Calculated properties

Formula; Symmetry; Functional; Result; experiment
Ag2Au4Ga; Cmmm; r2SCAN; "E_hull 60 meV/atom; cohesion energy 3.24 eV/atom; DOS at the Fermi level 0.28 per eV per atom; bare electronic specific heat coefficient γ 4.55 mJ/(mol K²); density 13.93 g/cc; spin-orbit-corrected formation energy per atom -0.060 eV/atom"; -
CuAuS4; P2/c; r2SCAN; "vibrational entropy S_vib at T = 50 K 19.8 J/(mol K); vibrational entropy S_vib at T = 100 K 59.4 J/(mol K); vibrational entropy S_vib at T = 200 K 128.4 J/(mol K); vibrational entropy S_vib at T = 298 K 179.4 J/(mol K); vibrational entropy S_vib at T = 600 K 277.8 J/(mol K); vibrational entropy S_vib at T = 1000 K 352.8 J/(mol K)"; -
Sr3In3Sn; C2/m; r2SCAN; "E_hull 99 meV/atom; cohesion energy 2.84 eV/atom; DOS at the Fermi level 0.42 per eV per atom; bare electronic specific heat coefficient γ 7.00 mJ/(mol K²); density 5.12 g/cc; spin-orbit-corrected formation energy per atom -0.581 eV/atom"; -
AuAsSe; Cm; r2SCAN+rVV10; "E_hull 43 meV/atom; cohesion energy 3.25 eV/atom; DOS at the Fermi level 0.16 per eV per atom; bare electronic specific heat coefficient γ 1.14 mJ/(mol K²); density 8.66 g/cc; spin-orbit-corrected formation energy per atom -0.066 eV/atom"; -
CuS2; Pnnm; r2SCAN; "isochoric molar heat capacity at 50 K 18.3 J/(mol K); isochoric molar heat capacity at 100 K 42.0 J/(mol K); isochoric molar heat capacity at 200 K 61.2 J/(mol K); isochoric molar heat capacity at 298 K 67.5 J/(mol K); isochoric molar heat capacity at 600 K 72.9 J/(mol K); isochoric molar heat capacity at 1000 K 74.1 J/(mol K)"; -
PbW2O8; P2/c; a learned potential, harmonic, at constant volume, without any electrons' part, on a structure that the potential relaxed and DFT didn't; harmonic phonon heat capacity at 298 K calculated with a machine-learned potential 200 J/(mol K); -
L11 PtCu; R-3m; r2SCAN; "λ_ep 0.16; percentage of the electron-phonon coupling constant λ from the three lowest branches 64 %; T_c 0.00 K; anisotropic T_c 0.00 K; electronic specific heat coefficient γ including electron-phonon enhancement 2.0 mJ/(K² mol of formula units); D(E_F) including both spins 0.37 per eV per atom"; PtCu (Fm-3m): Sommerfeld coefficient = 1.65 mJ/(mol K²) (disordered)
CaLa2SnC; P4/mmm; r2SCAN; "E_hull 5 meV/atom; cohesion energy 4.75 eV/atom; DOS at the Fermi level 0.16 per eV per atom; bare electronic specific heat coefficient γ 1.85 mJ/(mol K²); density 5.44 g/cc; spin-orbit-corrected formation energy per atom -0.592 eV/atom"; -
AuGe3Te4; Amm2; r2SCAN+rVV10; "E_hull 67 meV/atom; cohesion energy 3.26 eV/atom; DOS at the Fermi level 0.32 per eV per atom; bare electronic specific heat coefficient γ 6.08 mJ/(mol K²); density 7.66 g/cc; spin-orbit-corrected formation energy per atom 0.006 eV/atom"; -
MnV3Se8; P6_3mc; r2SCAN; "E_hull 57 meV/atom; cohesion energy 3.87 eV/atom; DOS at the Fermi level 0.24 per eV per atom; bare electronic specific heat coefficient γ 6.8 mJ/(mol K²); density 5.43 g/cc"; -
K2MgUTe4; P2/m; r2SCAN+rVV10; "E_hull 18 meV/atom; cohesion energy 3.62 eV/atom; DOS at the Fermi level 0.28 per eV per atom; bare electronic specific heat coefficient γ 5.28 mJ/(mol K²); density 5.16 g/cc; spin-orbit-corrected formation energy per atom -1.158 eV/atom"; -
TiCrMn; Amm2; r2SCAN; "E_hull 72 meV/atom; cohesion energy 3.81 eV/atom; DOS at the Fermi level 0.71 per eV per atom; bare electronic specific heat coefficient γ 5.04 mJ/(mol K²); density 6.27 g/cc"; -
La5V3O7S6; Pmmn; r2SCAN; "E_hull 0.0 meV/atom; cohesion energy 6.19 eV/atom; DOS at the Fermi level 0.31 per eV per atom; bare electronic specific heat coefficient γ 15.3 mJ/(mol K²); density 5.45 g/cc"; -
ZrNiZn; P-62m; r2SCAN; "E_hull 0.0 meV/atom; cohesion energy 4.39 eV/atom; DOS at the Fermi level 0.65 per eV per atom; bare electronic specific heat coefficient γ 4.62 mJ/(mol K²); density 7.74 g/cc"; -
TbNi4Au; F-43m; r2SCAN; "E_hull 27 meV/atom; DOS at the Fermi level 0.81 per eV per atom; bare electronic specific heat coefficient γ 11.46 mJ/(mol K²); density 11.82 g/cc; total magnetic moment without the 4f contribution 1.39 μB per formula unit; spin-orbit-corrected formation energy per atom -0.363 eV/atom"; -
Ba4Pt3Au; Pmm2; r2SCAN; "E_hull 22 meV/atom; cohesion energy 4.42 eV/atom; DOS at the Fermi level 0.31 per eV per atom; bare electronic specific heat coefficient γ 5.84 mJ/(mol K²); density 9.05 g/cc; spin-orbit-corrected formation energy per atom -0.790 eV/atom"; -